Compound  Symmetry  Case  measured  Theory  Remark  Result
TaSb2(001) (C2/m)/AlAs(100) (F-43m) interface  -  -  -  r2SCAN+rVV10 with HSE06 band edges  this method failed a lab check: a barrier's change between two metals on one substrate  electron injection barrier 0.89 eV; hole injection barrier 1.09 eV
Sr3C3Te  P-6m2  -  -  r2SCAN shifted to the HSE06 gap  -  theoretical onset energy in excess of the band gap E_g 0.65 eV; threshold energy for direct absorption of 10 per micrometer 2.40 eV; α_dir(589 nm) 0.00 per μm; photovoltaic efficiency limit of a 0.5 μm film from direct optical transitions 10.2 %
LaYCu2O4  P-3m1, No. 164  -  -  GGA-PBEsol  doubtful  orientationally averaged effective hole mass (harmonic average) 2.389 m₀
Sr2Pd4PtGe3  P-4m2, No. 115  -  -  r²SCAN  -  ΔE_f -0.66 eV/atom
NaMnSb  P4/nmm, No. 129  -  density 4.39 g/cm³ (Cu2Sb type, measured density)  r²SCAN  -  shear elastic modulus 20.7 GPa; Young's modulus E 51.2 GPa; Poisson's ratio (μ) 0.23; crystal density 4.47 g/cm^3; inverse volume compressibility 32.1 GPa; universal anisotropy 0.34
WMoRhCu  Pmmm, No. 47  at the lattice parameters of WMoRhPt  -  HSE  -  theoretical bandgap energy 0.00 eV
Sr4As2O  I4/mmm, No. 139  -  -  r2SCAN+rVV10  -  ΔE_f -1.88 eV/atom
Sr2ScTaO6  I4/m, No. 87  -  -  WC  doubtful: it includes the strain energy of another functional's geometry  ΔE_f -3.29 eV/atom
Ce3In  Pm-3m, No. 221  -  -  r²SCAN  -  shortest Ce–Ce distance 3.46 angstrom; shortest Ce–In bond length 3.46 angstrom
ordered AgAlTe1.5Se0.5  C2, No. 5  Se_Al defect  -  HSE  further charges may be stable  ε(0/+) − E_v 0.38 eV; E_c − ε(0/+) 1.69 eV; ε(-/0) − E_v 0.74 eV; E_c − ε(-/0) 1.33 eV; ε(3-/-) − E_v 1.69 eV; E_c − ε(3-/-) 0.37 eV
Ga4As3Bi  P-43m, No. 215  -  -  LDA  -  Voigt–Reuss–Hill shear modulus 35.00 GPa; isotropic Young's modulus in the Voigt–Reuss–Hill (VRH) scheme 89.15 GPa; second-order elastic constant C11 99.13 GPa; second-order elastic constant C12 48.85 GPa; second-order elastic constant C44 43.69 GPa; Poisson's ratio (Voigt–Reuss–Hill average) 0.274
La4YTe7  Cm, No. 8  -  -  r2SCAN+rVV10  -  ħω_p 1.67 eV; Fermi-surface rms average of v_F 4.76 ×10⁵ m/s; ρλ 85.4 ×10⁻¹⁶ Ω m²; smallest intraband plasma frequency 0.79 eV; Drude plasma energy (maximum over directions) 2.50 eV; ρ × λ (best axis) 39.3 ×10⁻¹⁶ Ω m²
SrPd3Al5  Cmcm, No. 63  -  -  r²SCAN  -  shortest Pd–Al bond length 2.47 angstrom; shortest Sr–Pd bond length 3.44 angstrom
InGaN2  Pna21  -  -  r²SCAN  -  bulk modulus B_0 166 GPa
lithium monophosphide  P21/c, No. 14  -  -  r²SCAN  -  highest phonon frequency ω_max 436 cm^-1; zone-center wavenumber ν_LO of the highest longitudinal mode 432 cm^-1; centroid of the phonon DOS 264 cm^-1; Debye temperature θ_D from the average phonon frequency 506 K; width of the widest forbidden frequency range between phonon bands 0 cm^-1; ZPVE 49.1 meV/atom
thorium(IV) selenite  P21/c, No. 14  -  -  r²SCAN  -  separation between the STH level and the top of the valence band 1.91 eV; self-trapping energy for holes 0.705 eV